Simulation summary

r2SCAN+rVV10 gives Cs₂NiI₆ [Fm3̄m, No. 225] a density ρ of 5.20 g/cm^3 and a cohesive energy of 2.54 eV atom⁻¹.